According to r2SCAN, orthorhombic YNbRh₂Sb₂ (space group Pmn2₁) has a unit cell volume of 254.4 Å³ and a number of formula units Z of 2.
According to HSE06, tetragonal AgHg₂GaS₄ (space group I-42m) has a unit cell volume of 381.0 Å³ and a number of atoms in the cell of 16.
At the r2SCAN+rVV10 level, GeTeS (space group P21/c) shows a unit cell volume of 1411 Å³ and a number of formula units Z of 16.
At the WC level, GaAlSb2 (space group P-4m2) shows a unit cell volume (4 atoms) of 115.4 Å³.